[ab initio molecular dynamics (r2SCAN, at a learned potential's melting point)] C54 TiSi2 (Fddd): enthalpy of fusion from ab initio molecular dynamics = 99.9 kJ/mol, volume change on melting = 10.5 %, volume per atom of the crystalline phase at the predicted melting temperature (DFT-MD) = 15.07 Å3/atom, mass density of the liquid phase from first-principles molecular dynamics at the computed melting point = 3.46 g cm⁻³, liquid-phase diffusion constant ⟨D⟩ averaged over all atoms at the computed melting point, from DFT-MD = 3.1 10⁻⁵ cm²/s, electronic density of states at the Fermi energy, N(EF), in the molten state at the predicted melting temperature (ab initio MD) = 0.63 per eV and atom
[ab initio molecular dynamics (r2SCAN, at a learned potential's melting point)] CrB-type YGe: enthalpy of fusion from ab initio molecular dynamics = 49.8 kJ/mol, volume change on melting = 7.8 %, volume per atom of the crystalline phase at the predicted melting temperature (DFT-MD) = 25.01 Å3/atom, mass density of the liquid phase from first-principles molecular dynamics at the computed melting point = 4.98 g cm⁻³, liquid-phase diffusion constant ⟨D⟩ averaged over all atoms at the computed melting point, from DFT-MD = 1.7 10⁻⁵ cm²/s, electronic density of states at the Fermi energy, N(EF), in the molten state at the predicted melting temperature (ab initio MD) = 0.57 per eV and atom
[ab initio molecular dynamics (r2SCAN, at a learned potential's melting point)] Tm5RuIn4 (P4/mmm): enthalpy of fusion from ab initio molecular dynamics = 189 kJ/mol, volume change on melting = 7.8 %, volume per atom of the crystalline phase at the predicted melting temperature (DFT-MD) = 25.17 Å3/atom, mass density of the liquid phase from first-principles molecular dynamics at the computed melting point = 8.60 g cm⁻³, liquid-phase diffusion constant ⟨D⟩ averaged over all atoms at the computed melting point, from DFT-MD = 0.4 10⁻⁵ cm²/s, electronic density of states at the Fermi energy, N(EF), in the molten state at the predicted melting temperature (ab initio MD) = 0.68 per eV and atom
[ab initio molecular dynamics (r2SCAN, at a learned potential's melting point)] Ba5Pb3 (I4/mcm): enthalpy of fusion from ab initio molecular dynamics = 108.8 kJ/mol, volume change on melting = 4.7 %, volume per atom of the crystalline phase at the predicted melting temperature (DFT-MD) = 48.29 Å3/atom, mass density of the liquid phase from first-principles molecular dynamics at the computed melting point = 5.37 g cm⁻³, liquid-phase diffusion constant ⟨D⟩ averaged over all atoms at the computed melting point, from DFT-MD = 1.0 10⁻⁵ cm²/s, electronic density of states at the Fermi energy, N(EF), in the molten state at the predicted melting temperature (ab initio MD) = 0.55 per eV and atom
[ab initio molecular dynamics (r2SCAN, at a learned potential's melting point)] KIn4 (I4/mmm): enthalpy of fusion from ab initio molecular dynamics = 70.5 kJ/mol, volume change on melting = 8.6 %, volume per atom of the crystalline phase at the predicted melting temperature (DFT-MD) = 31.86 Å3/atom, mass density of the liquid phase from first-principles molecular dynamics at the computed melting point = 4.78 g cm⁻³, liquid-phase diffusion constant ⟨D⟩ averaged over all atoms at the computed melting point, from DFT-MD = 2.0 10⁻⁵ cm²/s, electronic density of states at the Fermi energy, N(EF), in the molten state at the predicted melting temperature (ab initio MD) = 0.47 per eV and atom
[ab initio molecular dynamics (r2SCAN, at a learned potential's melting point)] SmRu2Al10 (Cmcm): enthalpy of fusion from ab initio molecular dynamics = 360 kJ/mol, volume change on melting = 9.7 %, volume per atom of the crystalline phase at the predicted melting temperature (DFT-MD) = 17.41 Å3/atom, mass density of the liquid phase from first-principles molecular dynamics at the computed melting point = 4.16 g cm⁻³, liquid-phase diffusion constant ⟨D⟩ averaged over all atoms at the computed melting point, from DFT-MD = 2.0 10⁻⁵ cm²/s, electronic density of states at the Fermi energy, N(EF), in the molten state at the predicted melting temperature (ab initio MD) = 0.44 per eV and atom
[ab initio molecular dynamics (r2SCAN, at a learned potential's melting point)] BaAl4 (I4/mmm): enthalpy of fusion from ab initio molecular dynamics = 119.0 kJ/mol, volume change on melting = 11.4 %, volume per atom of the crystalline phase at the predicted melting temperature (DFT-MD) = 25.26 Å3/atom, mass density of the liquid phase from first-principles molecular dynamics at the computed melting point = 2.90 g cm⁻³, liquid-phase diffusion constant ⟨D⟩ averaged over all atoms at the computed melting point, from DFT-MD = 3.6 10⁻⁵ cm²/s, electronic density of states at the Fermi energy, N(EF), in the molten state at the predicted melting temperature (ab initio MD) = 0.49 per eV and atom
[ab initio molecular dynamics (r2SCAN, at a learned potential's melting point)] BaMg4Si3 (P4/mmm): enthalpy of fusion from ab initio molecular dynamics = 240.0 kJ/mol, volume change on melting = 10.8 %, volume per atom of the crystalline phase at the predicted melting temperature (DFT-MD) = 24.61 Å3/atom, mass density of the liquid phase from first-principles molecular dynamics at the computed melting point = 2.43 g cm⁻³, liquid-phase diffusion constant ⟨D⟩ averaged over all atoms at the computed melting point, from DFT-MD = 3.8 10⁻⁵ cm²/s, electronic density of states at the Fermi energy, N(EF), in the molten state at the predicted melting temperature (ab initio MD) = 0.39 per eV and atom
[ab initio molecular dynamics (r2SCAN, at a learned potential's melting point)] Sc3Pt2In3 (P-62m): enthalpy of fusion from ab initio molecular dynamics = 201.6 kJ/mol, volume change on melting = 7.5 %, volume per atom of the crystalline phase at the predicted melting temperature (DFT-MD) = 21.59 Å3/atom, mass density of the liquid phase from first-principles molecular dynamics at the computed melting point = 7.78 g cm⁻³, liquid-phase diffusion constant ⟨D⟩ averaged over all atoms at the computed melting point, from DFT-MD = 1.1 10⁻⁵ cm²/s, electronic density of states at the Fermi energy, N(EF), in the molten state at the predicted melting temperature (ab initio MD) = 0.64 per eV and atom
[ab initio molecular dynamics (r2SCAN, at a learned potential's melting point)] Heusler Cu2ZrIn: enthalpy of fusion from ab initio molecular dynamics = 97.6 kJ/mol, volume change on melting = 8.8 %, volume per atom of the crystalline phase at the predicted melting temperature (DFT-MD) = 17.19 Å3/atom, mass density of the liquid phase from first-principles molecular dynamics at the computed melting point = 7.39 g cm⁻³, liquid-phase diffusion constant ⟨D⟩ averaged over all atoms at the computed melting point, from DFT-MD = 1.1 10⁻⁵ cm²/s, electronic density of states at the Fermi energy, N(EF), in the molten state at the predicted melting temperature (ab initio MD) = 0.62 per eV and atom
[ab initio molecular dynamics (PBEsol, at a learned potential's melting point)] MgAu3Al5 (Imm2), temperature: melting, phases: both: enthalpy of fusion from ab initio molecular dynamics = 165.6 kJ/mol, volume change on melting from ab initio molecular dynamics = -2.6 %, mass density of the liquid phase from first-principles molecular dynamics at the computed melting point = 7.39 g cm⁻³, electronic density of states at the Fermi energy, N(EF), in the molten state at the predicted melting temperature (ab initio MD) = 0.37 per eV and atom, volume per atom of the crystalline phase at the predicted melting temperature (DFT-MD) = 19.23 Å3/atom
[ab initio molecular dynamics (r2SCAN, at a learned potential's melting point)] Sc3Cu4Ge4 (Immm): enthalpy of fusion from ab initio molecular dynamics = 351 kJ/mol, volume change on melting = 8.5 %, volume per atom of the crystalline phase at the predicted melting temperature (DFT-MD) = 17.04 Å3/atom, mass density of the liquid phase from first-principles molecular dynamics at the computed melting point = 5.55 g cm⁻³, liquid-phase diffusion constant ⟨D⟩ averaged over all atoms at the computed melting point, from DFT-MD = 2.3 10⁻⁵ cm²/s, electronic density of states at the Fermi energy, N(EF), in the molten state at the predicted melting temperature (ab initio MD) = 0.49 per eV and atom
[ab initio molecular dynamics (r2SCAN, at a learned potential's melting point)] Nb2B3 (Cmcm): enthalpy of fusion from ab initio molecular dynamics = 335.0 kJ/mol, volume change on melting = 14.0 %, volume per atom of the crystalline phase at the predicted melting temperature (DFT-MD) = 11.05 Å3/atom, mass density of the liquid phase from first-principles molecular dynamics at the computed melting point = 5.76 g cm⁻³, electronic density of states at the Fermi energy, N(EF), in the molten state at the predicted melting temperature (ab initio MD) = 0.48 per eV and atom
[ab initio molecular dynamics (r2SCAN, at a learned potential's melting point)] BaPdGe3 (I4mm): enthalpy of fusion from ab initio molecular dynamics = 108.0 kJ/mol, volume change on melting = 14.3 %, volume per atom of the crystalline phase at the predicted melting temperature (DFT-MD) = 23.14 Å3/atom, mass density of the liquid phase from first-principles molecular dynamics at the computed melting point = 5.80 g cm⁻³, liquid-phase diffusion constant ⟨D⟩ averaged over all atoms at the computed melting point, from DFT-MD = 1.4 10⁻⁵ cm²/s, electronic density of states at the Fermi energy, N(EF), in the molten state at the predicted melting temperature (ab initio MD) = 0.42 per eV and atom
[ab initio molecular dynamics (r2SCAN, at a learned potential's melting point)] Nb3B2 (P4/mbm), temperature: melting, phases: both: enthalpy of fusion from ab initio molecular dynamics = 269.0 kJ/mol, volume change on melting = 9.1 %, mass density of the liquid phase from first-principles molecular dynamics at the computed melting point = 6.74 g cm⁻³, electronic density of states at the Fermi energy, N(EF), in the molten state at the predicted melting temperature (ab initio MD) = 0.64 per eV and atom, volume per atom of the crystalline phase at the predicted melting temperature (DFT-MD) = 13.58 Å3/atom
[ab initio molecular dynamics (r2SCAN, at a learned potential's melting point)] TbCuSi2 (Cmcm): enthalpy of fusion from ab initio molecular dynamics = 142.0 kJ/mol, volume change on melting = 10.0 %, volume per atom of the crystalline phase at the predicted melting temperature (DFT-MD) = 18.20 Å3/atom, mass density of the liquid phase from first-principles molecular dynamics at the computed melting point = 5.78 g cm⁻³, liquid-phase diffusion constant ⟨D⟩ averaged over all atoms at the computed melting point, from DFT-MD = 2.3 10⁻⁵ cm²/s, electronic density of states at the Fermi energy, N(EF), in the molten state at the predicted melting temperature (ab initio MD) = 0.43 per eV and atom